| formula | symmetry | method | remark | result |
|---|---|---|---|---|
| Li3GaGe2 | Cmcm | r2SCAN, from the Fermi surface | - | mean plasma energy ħω_p 5.81 eV |
| ZrCuP | I4/mmm | r²SCAN | - | stiffness coefficient c11 237 GPa; stiffness coefficient c12 118 GPa; stiffness coefficient c13 98.9 GPa; stiffness coefficient c33 247 GPa; stiffness coefficient c44 57.8 GPa; stiffness coefficient c66 142 GPa |
| ErNiSi3 | Cmmm | r²SCAN | - | ε″ (interband, 0.5 eV) 34; ε″ (interband, 0.75 eV) 24; ε″ (interband, 1 eV) 16; ε″ (interband, 1.25 eV) 19; ε″ (interband, 1.5 eV) 18; ε″ (interband, 2 eV) 20 |
| Ti2MoIn | P4/mmm | r²SCAN | - | σ_abs/V for a small spherical nanoparticle in water at λ = 400–700 nm 9.1 μm²/μm³; σ_abs/V for a small spherical nanoparticle in water at λ = 700–1350 nm 3.9 μm²/μm³ |
| amorphous Zn0.51Ga0.3Si0.19O1.34 | - | r2SCAN+rVV10 | a learned potential made the glass | density 4.702 g/cm³; Young's modulus E 88.207 GPa; average number of nearest neighbors per cation 4.237; bond length averaged over all bonds 1.890 Å; formation energy per atom -2.033 eV per atom |
| Cs2Pm2PuS6 | C2/m | r2SCAN+rVV10 | - | energy offset ΔE to the next same-spin valence band 0.21 eV |
| HgCdS2 | R3m | r2SCAN+SOC | The undoped crystal's own electrons and holes change the coefficient by 10 μV/K or more up to 10¹⁸ per cm³ at 600 K and up to 10¹⁹ at 900 K, and the second set's often at heavier doping and lower temperature too. Those values, of which some even have their sign reversed, hang on the gap, and on giving electrons and holes the same relaxation time. r2SCAN usually makes a gap too narrow. HSE06 gives these bands a gap of 1.11 eV | relaxation-time-normalized electrical conductivity of the undoped crystal parallel to the a axis at 300 K 9.2e-05 ×10¹⁸ per Ω m s; relaxation-time-normalized electrical conductivity of the undoped crystal parallel to the a axis at 600 K 0.037 ×10¹⁸ per Ω m s; relaxation-time-normalized electrical conductivity of the undoped crystal parallel to the a axis at 900 K 0.33 ×10¹⁸ per Ω m s; undoped electrical conductivity over relaxation time along the c axis at 300 K 7.6e-05 ×10¹⁸ per Ω m s; undoped electrical conductivity over relaxation time along the c axis at 600 K 0.031 ×10¹⁸ per Ω m s; undoped electrical conductivity over relaxation time along the c axis at 900 K 0.28 ×10¹⁸ per Ω m s |
| NbOF3 | Cmcm | r2SCAN+rVV10 and r2SCAN | - | Frohlich constant for electrons 3.95; polaron binding energy E_pol (electron) 252 meV; hole–LO-phonon Fröhlich coupling α_h 5.77; average LO phonon energy 64 meV |
| Au5InSb | P4/mmm | r²SCAN | - | real dielectric function ε_1(633 nm) -19; Im(ε) at 633 nm 13 |
| Sr3Mn2O7 | I4/mmm | r2SCAN+U | - | mean Bader charge on strontium atoms 1.60 e; mean Bader charge on manganese atoms 2.01 e; mean Bader charge on oxygen atoms -1.26 e |
| SrBiSb2 | P4/mmm | r2SCAN+rVV10 | - | ħω_p 7.00 eV; Fermi velocity v_F (rms) 10.7 ×10⁵ m/s; resistivity–mean free path product (ρλ) 11.4 ×10⁻¹⁶ Ω m²; minimum plasma energy ħω_p 6.59 eV; Drude plasma energy (maximum over directions) 7.20 eV; figure of merit ρλ along the optimal transport axis 10.8 ×10⁻¹⁶ Ω m² |
| Be2SnGeAs4 | I-4 | r²SCAN | - | Kurtz–Perry effective second-harmonic generation coefficient d_KP 45.1 pm/V; max. d_SHG (all polarizations parallel) 61.6 pm/V; Miller δ 0.040 pm/V |